At the r2SCAN level, intermetallic Ba5SrZn6 (Cmmm) shows a permittivity at 633 nm (ε1) of -4.3 and a permittivity at 633 nm (ε2) of 13.